Crystal; Space group; Method; Remark; Result
zinc telluride; -; r²SCAN+D3(BJ); -; cell volume (Z = 4) 221.8 Å³
Ag-Au-Sn compound AgAuSn8; C222, orthorhombic; mBEEF; -; "cell volume (20 atoms) 501.2 Å³; volume per atom 25.06 Å³"
Nb-Rh-Al compound NbRh2Al3; P4/mmm, tetragonal; DFT-r2SCAN; -; "cell volume 86.07 Å³; number of atoms in the cell 6"
Rb2LiIrI4Br2; C2/m; DFT-PBEsol; -; "cell volume 681.8 Å³; number of formula units Z 2"
scandium tantalum carbide (ScTaC2); R-3m, rhombohedral; HSE12; -; "cell volume (hexagonal axes) 139.0 Å³; number of formula units Z 3"
Hf2CoNi; Amm2; PET-OMat-S (machine-learned potential); -; cell volume (8 atoms) 128.0 Å³
lithium lanthanum iron oxide (LiLa2FeO6); R-3, rhombohedral; DFT-PBE; -; "cell volume (hexagonal axes) 345.0 Å³; number of formula units Z 3; volume per atom 11.50 Å³"
Li2HfIn3; P4/mmm; DFT-r2SCAN; -; "cell volume 117.2 Å³; number of atoms in the cell 6"
In2GaAs2Sb; I-4m2, tetragonal; DFT-PBEsol; -; "cell volume 339.2 Å³; number of formula units Z 2"
WSTe; P3m1; r²SCAN+rVV10; -; "cell volume 129.0 Å³; number of formula units Z 2"
KMg4As3; P4/mmm; PET-OMat-S (machine-learned potential); -; "cell volume (Z = 1) 207.9 Å³; volume per atom 25.99 Å³"
K3NaFeCl6; R-3m; PET-OMat-S (machine-learned potential); -; cell volume (hexagonal axes, Z = 3) 989.8 Å³
Ca2PtLi; Cm; DFT-r2SCAN; -; cell volume (8 atoms) 221.0 Å³
ZnGaPS; Pmm2, orthorhombic; DFT-r2SCAN; -; "cell volume 80.28 Å³; number of atoms in the cell 4; volume per atom 20.07 Å³"
Cd2SnGeAs4; I-42m; r²SCAN+rVV10; -; "cell volume 422.7 Å³; number of atoms in the cell 16"
Sn2GeSe6; P-31m, trigonal; PBE+D3(BJ); -; "cell volume (9 atoms) 221.8 Å³; volume per atom 24.65 Å³"
barium cadmium germanide (BaCd2Ge2); I4/mmm, tetragonal; DFT-PBEsol; -; "cell volume 242.8 Å³; number of formula units Z 2"
SrCaSn2O6; Pmc21; DFT-PBEsol; -; "cell volume 256.3 Å³; number of formula units Z 2"
hafnium tungsten vanadium nitride (HfW4VN6); P3m1, trigonal; DFT-PBEsol; "not the ground state; doubtful"; "cell volume 119.3 Å³; number of atoms in the cell 12"
NiCu2AgAl; Pm; EAM (force field); -; cell volume (10 atoms) 139.9 Å³
Mg5N2S2; R-3m, rhombohedral; DFT-r2SCAN; -; cell volume (hexagonal axes, 27 atoms) 378.8 Å³
BSc2N3; P3m1; DFT (LDA); -; "cell volume 67.13 Å³; number of formula units Z 1"
HfSc2Cu3Al6; C2/m; PET-MAD-S 1.6 (machine-learned potential); -; cell volume (24 atoms) 381.9 Å³
scandium indium nitride (Sc5InN6); Pmmm, orthorhombic; DFT-PBEsol; -; "cell volume 136.6 Å³; number of atoms in the cell 12"